Calculated properties

| compound | space group | functional | average interband contribution to Im(ε) in the 800–2500 nm range |
|---|---|---|---|
| Ca<sub>3</sub>Ni<sub>4</sub>P<sub>4</sub> | Immm, No. 71 | r2SCAN meta-GGA | 20 |